{"compound": "Sc3Ge", "space_group": "Pm-3m, no. 221", "method": "mBEEF", "conventional cell volume [Å³]": 81.55, "number of formula units Z": 1}
{"compound": "HfSrSb2Te2", "space_group": "P4mm, no. 99", "method": "PBE", "unit-cell volume [Å³]": 173.4, "number of atoms in the cell": 6}
{"compound": "Ga3InSe2S2", "space_group": "P3m1, no. 156", "method": "PET-OMAD-S+D3(BJ) (machine-learned potential)", "conventional cell volume [Å³]": 180.7, "number of formula units Z": 1, "volume per atom [Å³]": 22.59}
{"compound": "PtPdSi2", "space_group": "Pmn21", "method": "PBE", "cell volume [Å³]": 122.1, "number of formula units Z": 2}
{"compound": "Pd2Pt3Ni2", "space_group": "I4mm", "method": "EAM (force field)", "unit cell volume (Z = 2) [Å³]": 191.7}
{"compound": "CsHg2AlTe4", "space_group": "I222", "method": "r2SCAN", "unit cell volume (Z = 2) [Å³]": 643.4}
{"compound": "GaVCGe", "space_group": "P3m1", "method": "MACE-MPA-0 (machine-learned potential)", "volume of the conventional unit cell (Z = 2) [Å³]": 123.3}
{"compound": "Hf2ScN3", "space_group": "Immm, no. 71", "method": "AM05", "unit cell volume [Å³]": 134.5, "number of formula units Z": 2, "volume per atom [Å³]": 11.21}
{"compound": "Re5Ta2", "space_group": "C2/m, no. 12", "method": "HSE06", "unit-cell volume (Z = 2) [Å³]": 216.3}
{"compound": "BaCdSb2", "space_group": "P42/mmc", "method": "r2SCAN", "unit cell volume [Å³]": 278.6, "number of atoms in the cell": 8, "volume per atom [Å³]": 34.82}
{"compound": "Co5WTa6", "space_group": "Immm, no. 71", "method": "PBEsol", "remark": "not the ground state", "volume of the conventional unit cell (24 atoms) [Å³]": 347.7}
{"compound": "Ruddlesden–Popper Ir2Sr3O7", "space_group": "Ccce, no. 68", "method": "PBEsol", "volume of the unit cell [Å³]": 623.9, "number of atoms in the cell": 48}
{"compound": "cubic double perovskite strontium zinc tungstate", "method": "r²SCAN+rVV10", "volume of the unit cell [Å³]": 500.7, "number of atoms in the cell": 40}
{"compound": "NbCaAsO6", "space_group": "P312, no. 149", "method": "SCAN", "volume of the conventional unit cell [Å³]": 112.8, "number of formula units Z": 1}
{"compound": "Co4AgTa", "space_group": "F-43m, no. 216", "method": "optB86b-vdW", "unit-cell volume [Å³]": 295.7, "number of formula units Z": 4, "volume per atom [Å³]": 12.32}
{"compound": "SnLiBr3", "space_group": "R3c, no. 161", "method": "r2SCAN", "conventional cell volume (hexagonal axes) [Å³]": 909.6, "number of formula units Z": 6, "volume per atom [Å³]": 30.32}